First-principles data

Ba2TiNbO6 [P-3m1] by SevenNet-0 (machine-learned potential) → conventional cell volume (10 atoms) 159.8 Å³